Computed values

formula & space group & system & functional & unrelaxed defect formation energy [eV] & change in net magnetic moment [μB] \\
\hline
Sr$_2$InTaO$_6$ & P2$_1$/c, No. 14 & neutral O-site vacancy (V$_{O}$), 4e (0.19, 0.02, 0.26), O-rich environment & r²SCAN & 6.24 & 0.0 \\
Mg$_{30}$CdZnO$_{32}$ & P4/mmm, No. 123 & neutral O-site vacancy (V$_{O}$), Wyckoff site 2h, x = 0.5, y = 0.5, z = 0.26, oxygen-rich growth & r²SCAN & 6.05 & 0.0 \\
BaRh$_2$Ge$_2$ & I4/mmm, No. 139 & neutral Rh-site vacancy (V$_{Rh}$), Rh-rich conditions & r²SCAN & 2.50 & 0.0 \\
Ti$_3$NbN$_4$ & Pm$\bar{3}$m, No. 221 & neutral Ti-site vacancy (V$_{Ti}$), Ti-rich conditions & r²SCAN & 3.16 & 0.0 \\
Zr2ON2 & P1 & neutral O vacancy, site 1a at 0.99 0.55 0.75, O-rich & r²SCAN & 6.41 & 0.0 \\
monoclinic lanthanum oxyorthosilicate & - & neutral O-site vacancy (V$_{O}$), 4e (0.23, 0.25, 0.3), O-rich environment & r²SCAN & 6.44 & 0.0 \\
VPd$_6$Cu & P4/mmm, No. 123 & neutral Cu-site vacancy (v$_{Cu}$), Cu-rich conditions & r²SCAN & 1.38 & 0.1 \\
L10 FePt & P4/mmm & neutral Fe vacancy, Fe-rich & r²SCAN & 1.72 & -1.9 \\
monoclinic SrBiO$_3$ & - & neutral Sr-site vacancy (V$_{Sr}$), Sr-rich conditions & r²SCAN & 9.13 & 0.0 \\
wolframite-type gallium niobate & - & neutral Nb-site vacancy (V$_{Nb}$), Nb-rich conditions & r²SCAN & 18.22 & 1 \\
MgPdGa & P$\bar{6}$2m, No. 189 & neutral Mg-site vacancy (V$_{Mg}$), Mg-rich conditions & r²SCAN & 1.94 & 0.0 \\
Egyptian blue (calcium copper silicate) & - & neutral Si-site vacancy (V$_{Si}$), Si-rich conditions & r²SCAN & 15.97 & 0.0 \\